{"formula": "SrCa₂Pd₇Pt₂", "sg": "R-3m", "xc": "r²SCAN", "bulk modulus B [GPa]": 119}
{"formula": "CaAgSn₂", "sg": "Cmcm", "xc": "r²SCAN", "spectral width of the indefinite-permittivity range [eV]": 0.00, "mean imaginary part of the interband dielectric function from 800 to 2500 nm": 29}
{"formula": "LiGd4CuO8", "sg": "Cmmm", "xc": "r²SCAN shifted to the HSE06 gap", "static refractive index n(0)": 2.14, "high-frequency dielectric constant": 4.56, "optical constant n at 589 nm": 2.24, "long-wavelength refractive-index anisotropy": 0.239, "birefringence at 589 nm": 0.330, "direct optical absorption onset E_onset at 1 μm⁻¹ [eV]": 2.71}
{"formula": "Cs₄YF₇", "sg": "C2/m", "xc": "r²SCAN", "Cs 5p orbital occupancy per atom": 5.9, "cesium 5p band centre (filled states only, valence band top at zero) [eV]": -5.42, "Y 4d orbital occupancy per atom": 1.0, "yttrium 4d band centre (filled states only, valence band top at zero) [eV]": -2.63, "F 2p orbital occupancy per atom": 5.7, "fluorine 2p band centre (filled states only, valence band top at zero) [eV]": -1.40}
{"formula": "MgLaNi₄", "sg": "F-43m", "case": "biaxially strained by -1.5% in the (001) plane", "xc": "PET-OMAD-S (machine-learned potential)", "volume [Å^3/atom]": 14}
{"formula": "SrMg₁₁", "sg": "I4₁/amd", "xc": "r²SCAN", "σ_abs/V for a small spherical nanoparticle in water at λ = 400–700 nm [μm²/μm³]": 8.3, "σ_abs/V for a small spherical nanoparticle in water at λ = 700–1350 nm [μm²/μm³]": 1.9}
{"formula": "Fr₂PtPo₂", "sg": "Immm", "xc": "r²SCAN+rVV10", "effective electron mass in the a direction [m₀]": 0.33, "b-axis electron effective mass [m₀]": 0.41, "electron effective mass me* along the c direction [m₀]": 1.5}
{"formula": "Rb₂K₂RuO₄", "sg": "C2/m", "xc": "r²SCAN", "volume [Å^3/atom]": 20}